First-principles data

* (103)-oriented MoSi2-type Zr2Cu surface: DFT-r2SCAN surface formation energy 1.7 J m-2
* hexagonal Sb2Te (P-3m1), (0001) surface: r2SCAN+rVV10 surface formation energy 0.2 J m-2